Computed values

Formula & Space group & System & Theory & Remark & Result \\
\hline
C$_2$HgN$_2$Se$_2$ & P2$_1$/c & ε_[010] = -2%, uniaxial & rVV10 & - & electron effective mass m* 0.96 m_0 \\
Zr$_3$V$_3$C & Fd-3m & isolated Si solute atom & DFT-r2SCAN & it replaces V & enthalpy of dissolution per solute atom at saturation 0.22 eV; solute relaxation volume -1.8 Å³ per solute atom \\
CsRbSn$_4$Br$_{10}$ & I422 & - & vdW-DF-cx & doubtful & electron effective mass m* 0.42 m_0 \\
TlAsClF$_3$ & P-1 & - & DFT-HSE06 & - & calculated band gap 4.87 eV \\